Simulation summary

Fe₂B (101)/monoclinic HfO₂ (101̄) by r2SCAN+rVV10 → shortest distance across 2.02 Å, interface dipole 0.44 eV
Pd₂Si (0001)/CaSc₂O₄ (100) by r2SCAN+rVV10 → shortest distance across 1.72 Å, interface dipole 1.95 eV
Cmcm CrB(010) on P-4m2 AlInAs2(001) [zincblende (100)] by r2SCAN+rVV10 → shortest distance across 2.43 Å, interface dipole -0.0162 eV
FeAl₃Si₂ (001)/BaZrO₃ (100) by r2SCAN+rVV10 → shortest distance across 1.80 Å, interface dipole 4.31 eV
TiAl (101)/SrTa₂O₆ (100) by r2SCAN+rVV10 → shortest distance across 1.86 Å, interface dipole 1.16 eV
PtCoO₂ (011̄2)/hexagonal GaN (0001)A by r2SCAN+rVV10 → shortest distance across 1.76 Å, interface dipole -0.933 eV
LaTe (100)/InGaAs₂ (100) [zincblende (110)] by r2SCAN+rVV10 → shortest distance across 2.85 Å, interface dipole -1.87 eV
Ir₃Si₄ (100)/trigonal La₂O₃ (011̄1) by r2SCAN+rVV10 → shortest distance across 1.65 Å, interface dipole 2.40 eV
Cs (100)/Cu₂CdSiTe₄ (001) by r2SCAN+rVV10 → shortest distance across 3.47 Å, interface dipole -2.96 eV
Pd (100)/TlInSe₂ (100) by r2SCAN+rVV10 → shortest distance across 2.40 Å, interface dipole 0.379 eV
MgGeP₂ (001)/ZnGeAs₂ (100) by r2SCAN+rVV10 → shortest distance across 2.31 Å
Pt (100)/TlInSe₂ (110) by r2SCAN+rVV10 → shortest distance across 2.41 Å, interface dipole 2.17 eV
YBO₃ (100)/SnSe (010) [Cmcm] by r2SCAN+rVV10 → shortest distance across 2.35 Å
Ima2 Ba2In2O5(100) on I4/mmm Ba2SnO4(001) by r2SCAN+rVV10 → shortest distance across 2.13 Å
Pd₃B (001)/CdZnTe₂ (100) [zincblende (110)] by r2SCAN+rVV10 → shortest distance across 2.57 Å, interface dipole 0.40 eV
Ar (100)/Bi₄Si₃O₁₂ (100), coincidence cell 2 by r2SCAN+rVV10 → shortest distance across 3.23 Å
Mg (0001)/rhombohedral LaAlO₃ (101̄4), coincidence cell 3 by r2SCAN+rVV10 → shortest distance across 1.96 Å, interface dipole 0.522 eV
Pd₁₃Te₃ (100)/AgInO₂ (011̄2) by r2SCAN+rVV10 → shortest distance across 2.14 Å, interface dipole -0.21 eV
Ag (100)/Cs₂ZrCl₆ (100), coincidence cell 4 by r2SCAN+rVV10 → shortest distance across 3.01 Å, interface dipole 1.17 eV
SrSe (100)/B₄C (010) by r2SCAN+rVV10 → shortest distance across 2.12 Å
LaMg (100)/MgF₂ (110) by r2SCAN+rVV10 → shortest distance across 2.48 Å, interface dipole -0.98 eV
Th (100)/BaTe (100) by r2SCAN+rVV10 → shortest distance across 3.56 Å, interface dipole 1.09 eV
Pbcn Mo2C(010) on P-31m SrSb2O6(10-11) by r2SCAN+rVV10 → shortest distance across 1.92 Å
Au (111)/WS₂ (0001) by r2SCAN+rVV10 → shortest distance across 2.98 Å, interface dipole 0.630 eV